Simulation summary

Li3GaGe2 (Cmcm), wavelength: 633, thickness: 10; DFT-r2SCAN; lowest principal plasma energy 3.26 eV; ratio of the second-largest to the largest principal plasma energy 0.36; optical reflectivity at a wavelength of 633 nm 57 %; plasmonic figure of merit −ε′/ε″ at 633 nm 0.08; L* value 81; color coordinate a* -1
copper gallium sulfide (Cu3GaS4) (No. 17); DFT-r2SCAN; lowest principal plasma energy 1.97 eV; ratio of the second-largest to the largest principal plasma energy 0.90; planar-surface αs 52 %; visible light transmittance of a film 10 nm thick 91 %; plasmonic figure of merit −ε′/ε″ at 633 nm 0.00; optical reflectivity at a wavelength of 633 nm 3 %
Na4Bi3 intermetallic (No. 139); DFT-r2SCAN; lowest principal plasma energy 1.30 eV; ratio of the second-largest to the largest principal plasma energy 1; planar-surface αs 25 %; plasmonic figure of merit −ε′/ε″ at 633 nm 2.83; optical reflectivity at a wavelength of 633 nm 74 %
magnesium titanium oxide (MgTi2O4) (No. 160), wavelength: 633, thickness: 10; DFT-r2SCAN; lowest principal plasma energy 0.19 eV; ratio of the second-largest to the largest principal plasma energy 1; energy width ΔE of the transparent range above the lowest plasmon resonance 2.99 eV; optical reflectivity at a wavelength of 633 nm 25 %; plasmonic figure of merit −ε′/ε″ at 633 nm 0.83; L* value 46
rubidium barium oxide (RbBa3O2) (No. 11); DFT-r2SCAN; lowest principal plasma energy 1.26 eV; ratio of the second-largest to the largest principal plasma energy 0.90; planar-surface αs 48 %; visible light transmittance of a film 10 nm thick 95 %; plasmonic figure of merit −ε′/ε″ at 633 nm 1.36; optical reflectivity at a wavelength of 633 nm 51 %